Calculated properties

[r²SCAN] Sr4Au3Zn [Pmm2]: E above hull = 4 meV per atom, crystal binding energy relative to isolated atoms = 3.03 eV per atom, N(EF) = 0.55 per eV per atom, Sommerfeld parameter γ from the bare DOS at EF = 10.32 mJ/(mol K²), volumetric mass density = 7.00 g/cm³, spin-orbit-corrected formation energy per atom = -0.671 eV per atom
[PET-OMAD-S (machine-learned potential)] Ru3Ti2Al [#164]: mean linear expansion coefficient α at 300 K = 7.801 ppm/°C, macroscopic Grüneisen parameter at 300 K = 1.767, Cp (300 K) = 136.80 J/(mol K), S(298.15 K) = 154.32 J/(mol K)
[r²SCAN] AlPO4 [#82]: CV,m at 50 K = 15.0 J/(mol K), CV,m at 100 K = 34.8 J/(mol K), CV,m at 200 K = 67.2 J/(mol K), CV,m at 298 K = 90.0 J/(mol K), CV,m at 600 K = 124.8 J/(mol K), CV,m at 1000 K = 139.2 J/(mol K); vs measured: AlPO4 (berlinite, P3121): heat capacity 93.2 J/(mol K) (single crystal, 298 K)
[r²SCAN] Zn3MnSe4 [P-43m]: CV,m at 50 K = 69.6 J/(mol K), CV,m at 100 K = 137.6 J/(mol K), CV,m at 200 K = 180.0 J/(mol K), CV,m at 298 K = 190.4 J/(mol K), CV,m at 600 K = 196.8 J/(mol K), CV,m at 1000 K = 198.4 J/(mol K)